1. ordered Hf₁.₅Ti₀.₅Rh (space group P4mm): HSE06 (remark: without LO-TO splitting) highest zone-center phonon frequency 271 cm⁻¹
2. C13H10O3S4 (space group P-1): r2SCAN+rVV10 electrons per atom (filled shells, C 2p) 2.5, band centre from the valence band top (filled shells, C 2p) -6.53 eV, electrons per atom (filled shells, H 1s) 0.6, band centre from the valence band top (filled shells, H 1s) -6.75 eV, electrons per atom (filled shells, O 2p) 4.3, band centre from the valence band top (filled shells, O 2p) -5.74 eV
3. MoNi₆Zn (space group P4/mmm): PBEsol lowest optical phonon at the zone centre (negative if imaginary) 147.2 cm⁻¹
4. C₁₂H₉Cl₂N₅OZn₂ (space group C2/c): r2SCAN+rVV10 shear modulus 8.3 GPa, Young's modulus 22.0 GPa, Poisson ratio 0.34, density 2.07 g/cm³, hydrostatic bulk modulus 16.3 GPa, universal anisotropy index 8.7
5. La2Rh2Sn (space group Immm): r²SCAN nearest neighbours (Rh–Sn) 2.77 Å, nearest neighbours (La–Rh) 3.01 Å
6. Zn₃BeS₄ (space group P4̄3m), temperature: 300: r²SCAN lattice thermal conductivity in its best direction at 300 K by the Boltzmann equation in r2SCAN 17.96 W/(m K), mean lattice thermal conductivity with one isotope of each element at 300 K by the Boltzmann equation in r2SCAN 19.32 W/(m K), share of the heat-carrying phonons' scattering that is by four-phonon collisions at 300 K by the Boltzmann equation in r2SCAN 9.2 %, free path beyond which half of the heat is carried at 300 K by the Boltzmann equation in r2SCAN 157.2 nm, lattice thermal conductivity along a at 300 K by the Boltzmann equation in r2SCAN 17.96 W/(m K), lattice thermal conductivity along b at 300 K by the Boltzmann equation in r2SCAN 17.96 W/(m K)
7. MnRu5Al6 (space group Immm): r²SCAN net magnetic moment 0.00 μB per atom
8. RbSbSe₂ (space group P1̄): r2SCAN+rVV10 shifted to the HSE06 gap calculated onset above band gap 0.16 eV, onset of direct absorption at 10 per μm 2.63 eV, direct absorption at 589 nm 0.00 per μm, efficiency of an ideal solar cell 0.5 μm thick by direct absorption 14.5 %
9. calcium zinc oxysulfide (space group Pnma): r²SCAN energy above hull 24 meV/atom, cohesive energy 4.41 eV/atom, density 3.62 g/cm³ [experiment: CaZnOS (hexagonal, P63mc): density = 3.66 g/cm³ (calculated from lattice parameters)]
10. aluminum orthovanadate (space group Cmcm): HSE06 formation energy -2.73 eV per atom
11. Ni₂ZnGa₄ (space group R3̄m): r²SCAN permittivity at 633 nm (ε1) -7.0, permittivity at 633 nm (ε2) 16
12. K₃CmSb₂O₆ (space group P3̄m1): r2SCAN shifted to the HSE06 gap refractive index at 589 nm (across c) 1.96, refractive index at 589 nm (along c) 1.87
13. Ca3Si2Te6 (space group P-31c), (0001) surface: r²SCAN surface energy 0.33 J/m²
14. Pb₄Cu₂Se₃S₂ (space group C2/m): r²SCAN (remark: without spin-orbit coupling) calculated band gap 0.27 eV
15. CsZnScTe₃ (space group Cmcm): r2SCAN+rVV10 electrons per atom (filled shells, Cs 5p) 6.0, band centre from the valence band top (filled shells, Cs 5p) -8.85 eV, electrons per atom (filled shells, Zn 3d) 10, band centre from the valence band top (filled shells, Zn 3d) -7.15 eV, electrons per atom (filled shells, Sc 3d) 1.7, band centre from the valence band top (filled shells, Sc 3d) -2.28 eV
16. BaZn₂Ti₂O₇ (space group Imm2): r²SCAN powder d 8.82 pm/V, largest d with pump and harmonic polarised alike 10.3 pm/V, Miller ratio 0.191 pm/V
17. Sr6ZnGa (space group I4/mmm): r²SCAN mean Bader charge (Sr) 0.65 e, mean Bader charge (Zn) -1.73 e, mean Bader charge (Ga) -2.14 e
18. Rb₂CeSnS₄ (space group P2/m): r2SCAN+rVV10 volume 28.4 Å³ per atom
19. Ti₆NbMoCu₄ (space group Pmmm), periodic 2/2 multilayer: PBEsol formation energy -0.06 eV per atom
20. Ba₅Os₂O₉Br₂ (space group P6₃/mmc): r²SCAN formation energy -2.36 eV per atom
21. AgAl₅ (space group C2/m): optB86b-vdW density of states within about 0.2 eV of the Fermi level 0.385 states/eV per atom
22. MgPtZn (space group Cmcm): r²SCAN states at the Fermi level 0.34 per eV per atom
23. PrAuSb₂ (space group P4/nmm): r2SCAN+rVV10 wavelength (dip in reflectance) 690 nm, reflectance (dip in reflectance) 51 %
24. K₂Cd(N₃)₄ (space group C2/m): r²SCAN electron mass (along b) 2.0 m_e, electron mass (at 15° from the normal to the ab plane) 9.7 m_e, electron mass (at 15° from a) 23 m_e
25. SrGaSb (space group Pnma), (100) surface, 12.1 Å film: r²SCAN mean distance to the nearest neighbour 2.896 Å, distance between the film's outermost nuclei 11.36 Å, shortest distance between two atoms 2.611 Å
26. niobium(IV) bromide (space group C2/m): r2SCAN+rVV10 bulk modulus 19 GPa
27. HfSn on GaP(001): r2SCAN with HSE06 band edges (remark: this method failed its lab check) electron barrier 0.95 eV, hole barrier 1.28 eV
28. Ba5Sb3O (space group I4/mcm): r2SCAN+rVV10 distance to the next valence band of its spin 0.00 eV
29. Sc₃MoO₆ (space group R3̄): r²SCAN density 4.53 g/cm³, energy above competing phases 73 meV/atom, cohesive energy 6.77 eV/atom
30. zinc-blende CuCl (space group F-43m): HSE06 TO phonon at Γ 146 cm⁻¹ [experiment: zone-centre TO phonon = 166 cm⁻¹ (zinc blende, 190 K, Raman)]
31. Y₂AuMg (space group Fm3̄m), -2% biaxial strain parallel to (111): SCAN density of states within about 0.2 eV of the Fermi level 0.659 states/eV per atom, mean Fermi velocity 4.244 10⁵ m/s
32. Tl₂Ra₃O₅Cl₂ (space group I4/mmm): HSE06 calculated band gap 0.00 eV